First-principles data

formula & space group & theory & γ$_{el}$ [mJ/(mol K²)] \\
\hline
cubic VMn$_2$Ga & Fm$\bar{3}$m, No. 225 & PBEsol+DMFT & 44.92 \\